Calculated properties

With r²SCAN+rVV10, we obtain for C11H16Cl3N5Pd (space group #2) an electrons per atom (filled shells, Pd 4d) of 8.7, a band centre from the valence band top (filled shells, Pd 4d) of -1.71 eV, an electrons per atom (filled shells, C 2p) of 2.7, a band centre from the valence band top (filled shells, C 2p) of -5.35 eV, an electrons per atom (filled shells, N 2p) of 3.8 and a band centre from the valence band top (filled shells, N 2p) of -5.62 eV. With r²SCAN, we obtain for Zr2Rh2In (space group P4/mbm) an electrons per atom (filled shells, In 5p) of 2.3 and a band centre from the Fermi level (filled shells, In 5p) of -2.79 eV. Calculations on Ni1 Pa2 Si3 (space group #25) with r²SCAN yield an electrons per atom (filled shells, Pa 6d) of 3.3, a band centre from the Fermi level (filled shells, Pa 6d) of -3.05 eV, an electrons per atom (filled shells, Pa 5f) of 1.6, a band centre from the Fermi level (filled shells, Pa 5f) of -1.15 eV, an electrons per atom (filled shells, Ni 3d) of 8.8 and a band centre from the Fermi level (filled shells, Ni 3d) of -2.64 eV. Calculations on huntite-type terbium iron borate with r²SCAN+U yield an electrons per atom (filled shells, O 2p) of 5.0 and a band centre from the valence band top (filled shells, O 2p) of -3.19 eV. With r²SCAN+rVV10, we obtain for Ba2 Pt1 S6 U1 (space group #87) an electrons per atom (filled shells, Ba 5p) of 6.0, a band centre from the valence band top (filled shells, Ba 5p) of -12.53 eV, an electrons per atom (filled shells, Pt 5d) of 8.6, a band centre from the valence band top (filled shells, Pt 5d) of -2.72 eV, an electrons per atom (filled shells, U 6d) of 3.0 and an electrons per atom (filled shells, U 5f) of 2.9. Calculations on YZnPO (space group R-3m) with r²SCAN yield an electrons per atom (filled shells, O 2p) of 4.9 and a band centre from the valence band top (filled shells, O 2p) of -4.46 eV. Calculations on C14H18N4O3 (space group #2) with r²SCAN+rVV10 yield an electrons per atom (filled shells, C 2p) of 2.6, a band centre from the valence band top (filled shells, C 2p) of -5.56 eV, an electrons per atom (filled shells, H 1s) of 0.6, a band centre from the valence band top (filled shells, H 1s) of -5.98 eV, an electrons per atom (filled shells, O 2p) of 4.2 and a band centre from the valence band top (filled shells, O 2p) of -4.79 eV. Calculations on F6 Hg3 S2 Si1 (space group #164) with r²SCAN+rVV10 yield an electrons per atom (filled shells, Hg 5d) of 9.9, a band centre from the valence band top (filled shells, Hg 5d) of -4.91 eV, an electrons per atom (filled shells, Si 3p) of 0.6, a band centre from the valence band top (filled shells, Si 3p) of -3.93 eV, an electrons per atom (filled shells, S 3p) of 4.6 and a band centre from the valence band top (filled shells, S 3p) of -1.82 eV. With r²SCAN, we obtain for As1 Ir1 Mg1 O6 (space group #163) an electrons per atom (filled shells, Ir 5d) of 6.4, a band centre from the Fermi level (filled shells, Ir 5d) of -4.31 eV, an electrons per atom (filled shells, As 4s) of 0.7, a band centre from the Fermi level (filled shells, As 4s) of -10.31 eV, an electrons per atom (filled shells, As 4p) of 1.1 and a band centre from the Fermi level (filled shells, As 4p) of -6.94 eV. With r²SCAN+rVV10, we obtain for NiTh5Se4 (space group I4/m) an electrons per atom (filled shells, Se 4p) of 4.2 and a band centre from the Fermi level (filled shells, Se 4p) of -4.96 eV. With r²SCAN+rVV10, we obtain for Ag1 Cl6 Cs1 Sn1 (space group #149) an electrons per atom (filled shells, Cs 5p) of 6.0, a band centre from the valence band top (filled shells, Cs 5p) of -7.10 eV, an electrons per atom (filled shells, Ag 4d) of 9.9, a band centre from the valence band top (filled shells, Ag 4d) of -1.41 eV, an electrons per atom (filled shells, Sn 5s) of 1.1 and a band centre from the valence band top (filled shells, Sn 5s) of -8.83 eV. Calculations on Mg2 O18 Ru7 (space group #2) with r²SCAN yield an electrons per atom (filled shells, Ru 4d) of 5.8, a band centre from the Fermi level (filled shells, Ru 4d) of -4.22 eV, an electrons per atom (filled shells, O 2p) of 4.8 and a band centre from the Fermi level (filled shells, O 2p) of -4.51 eV.